formula; space group; theory; unit cell volume [Å³]; number of atoms in the cell
TiReSe2Te2; #12; r2SCAN+D3(BJ); 558.5; 24